DFT results

- cubic nickel monoaluminide (110)/monoclinic gallium oxide (100): r²SCAN+rVV10 with HSE06 band edges (remark: this method failed a lab check: a barrier's change between two metals on one substrate) n-type Schottky barrier height 0.09 eV, p-type Schottky barrier height 4.08 eV
- zircon-type calcium chromate: r²SCAN lowest optical-branch frequency at the BZ center (negative for an imaginary mode) 54.90 cm^-1, Tr(κ_L)/3 at 300 K 5.431 W/m-K, lattice thermal conductivity κ_⊥ (normal to c) at 300 K 4.940 W/m-K, κ_ph ∥ c at 300 K 6.412 W/m-K, isotropic average of the lattice thermal conductivity tensor at 300 K in the absence of isotopic disorder 5.449 W/m-K
- Cs3RbZn2Ge2 (#6): r²SCAN ΔH_f -0.19 eV atom⁻¹
- FePt2In (#123): optB88-vdW (remark: not the ground state) density of states within about 0.2 eV of the Fermi energy 0.771 states/eV per atom, Fermi-surface average of v_F 3.704 10⁵ m/s, spin polarisation near the Fermi level -59.35 %, largest single-site spin moment (m_max) 2.946 μ_B
- monolayer SnS2 on MoSi2(110): r²SCAN+rVV10 with HSE06 band edges (remark: the sheet didn't stay whole; this method failed a lab check: a barrier's change between two contacts, against spectra) n-type Schottky barrier height 0.221 eV, p-type Schottky barrier height 2.243 eV
- CoNi7 (#225): r²SCAN density of states within about 0.2 eV of the Fermi energy 1.028 states/eV per atom, spin polarisation near the Fermi level -77.19 %, largest single-site spin moment (m_max) 1.913 μ_B
- RhIrCu6 (#123): PET-OMat-S (machine-learned potential) Hill shear modulus 47.81 GPa, E_VRH 131.3 GPa, single-crystal elastic constant C11 193.3 GPa, single-crystal elastic constant C12 161.3 GPa, single-crystal elastic constant C13 161.8 GPa, single-crystal elastic constant C33 193.6 GPa
- HfNb2 (#187): HSE06 (remark: without LO-TO splitting) highest Γ-point phonon frequency 202 cm^-1
- TiNb10 (#12): r²SCAN V_zz at the Ti nucleus 0.16 ×10²¹ V/m², EFG asymmetry parameter η at the Ti site 0.52, magnitude of C_Q(Ti) 0.984 MHz, highest ν_NQR(Ti) 0.205 MHz
- Y3Mg2VS8 (#166): r²SCAN ⟨V_Bader⟩(Y) 14.1 Å^3, ⟨V_Bader⟩(Mg) 6.8 Å^3, ⟨V_Bader⟩(V) 10.5 Å^3, ⟨V_Bader⟩(S) 32.5 Å^3
- C5H5CuN3O5 (#62): r²SCAN+rVV10 shifted to the HSE06 gap E_onset (direct absorption, α = 1/μm) 3.79 eV, computed onset energy in excess of the band gap E_g 0.03 eV, E_onset (direct absorption, α = 10/μm) 3.82 eV, direct optical absorption coefficient α at λ = 589 nm 0.00 per μm, photovoltaic efficiency limit of a 0.5 μm film from direct optical transitions 0.3 %
- Zr4In2BN (P-3m1): r²SCAN real part of the relative permittivity at 633 nm 0.97, imaginary part of the relative permittivity at 633 nm 22